Fe2OF3 [Amm2]; r2SCAN+U; bulk modulus K 134 GPa
AgMg2AlSe4 [I-42m]; r2SCAN+rVV10; bulk modulus K 56 GPa
TiTaSe4 [P2/m]; r2SCAN+rVV10; bulk modulus K 41 GPa
glaucochroite (CaMnSiO4); r2SCAN+U; bulk modulus K 110 GPa
Bi4InS7 [Cm]; r2SCAN+rVV10; bulk modulus K 42 GPa
Y4NiRh3 [Pmmm]; r2SCAN; bulk modulus K 108 GPa
MnCrF5 [C2/c]; r2SCAN+U; bulk modulus K 87 GPa
YCu2As2O4Te2 [C2/m]; r2SCAN; bulk modulus K 46 GPa